[DFT-r2SCAN] monoclinic CoIr [C2/m]: elastic stiffness C46 = 4.9 GPa
[r²SCAN+rVV10] monoclinic C6H8O4Zn [P2/c]: elastic stiffness C11 = 43.2 GPa, elastic stiffness C12 = 19.0 GPa, elastic stiffness C13 = 21.0 GPa, elastic stiffness C22 = 38.9 GPa, elastic stiffness C23 = 8.5 GPa, elastic stiffness C33 = 33.7 GPa
[DFT-r2SCAN] orthorhombic AuCa4Zn3 [Pmm2]: elastic stiffness C44 = 16.4 GPa, elastic stiffness C55 = 19.2 GPa, elastic stiffness C66 = 24.3 GPa
[DFT-r2SCAN] hexagonal Mg2Ni3Sc3 [P63/mcm]: elastic stiffness C11 = 130 GPa, elastic stiffness C12 = 70.4 GPa, elastic stiffness C13 = 58.0 GPa, elastic stiffness C33 = 125 GPa, elastic stiffness C44 = 24.8 GPa
[r²SCAN+U] monoclinic CoF5Y [C2/c]: elastic stiffness C46 = -10.0 GPa
[DFT-r2SCAN] Y2AuZn3Al4 [P-4m2]: elastic stiffness C11 = 145 GPa, elastic stiffness C12 = 46.1 GPa, elastic stiffness C13 = 74.8 GPa, elastic stiffness C33 = 140 GPa, elastic stiffness C44 = 56.2 GPa, elastic stiffness C66 = 51.0 GPa
[r²SCAN+U] monoclinic lithium cerium tetraphosphate [C2/c]: elastic stiffness C46 = 3.8 GPa
[r²SCAN+U] LiCo2P3O10 [P21/m]: elastic stiffness C11 = 164 GPa, elastic stiffness C12 = 78.3 GPa, elastic stiffness C13 = 82.4 GPa, elastic stiffness C22 = 166 GPa, elastic stiffness C23 = 62.2 GPa, elastic stiffness C33 = 277 GPa
[DFT-r2SCAN] monoclinic O4Se3Sr4 [Pm]: elastic stiffness C46 = 1.0 GPa
[r²SCAN+U+rVV10] CdCl2-type nickel(IV) oxide: elastic stiffness C11 = 393 GPa, elastic stiffness C12 = 94.2 GPa, elastic stiffness C13 = 23.1 GPa, elastic stiffness C33 = 51.6 GPa, elastic stiffness C44 = 12.2 GPa, elastic stiffness C14 = -2.7 GPa
[DFT-r2SCAN] Ba2MgC6O6N6 [R-3]: elastic stiffness C15 = 1.8 GPa
[DFT-r2SCAN] rhombohedral AgO6RuSr2 [R3]: elastic stiffness C15 = -1.0 GPa
[DFT-r2SCAN] VFeSi [Amm2]: elastic stiffness C44 = 108 GPa, elastic stiffness C55 = 144 GPa, elastic stiffness C66 = 145 GPa
[DFT-r2SCAN] orthorhombic FeGaMn [Pnma]: elastic stiffness C11 = 211 GPa, elastic stiffness C12 = 106 GPa, elastic stiffness C13 = 58.0 GPa, elastic stiffness C22 = 249 GPa, elastic stiffness C23 = 51.5 GPa, elastic stiffness C33 = 243 GPa
[DFT-r2SCAN] tetragonal Ni2Si2Y [I4/mmm]: elastic stiffness C11 = 256 GPa, elastic stiffness C12 = 71.2 GPa, elastic stiffness C13 = 105 GPa, elastic stiffness C33 = 241 GPa, elastic stiffness C44 = 91.4 GPa, elastic stiffness C66 = 59.4 GPa
[DFT-r2SCAN] Hf4TaRu5 [P4/mmm]: elastic stiffness C11 = 371 GPa, elastic stiffness C12 = 151 GPa, elastic stiffness C13 = 135 GPa, elastic stiffness C33 = 389 GPa, elastic stiffness C44 = 87.5 GPa, elastic stiffness C66 = 87.7 GPa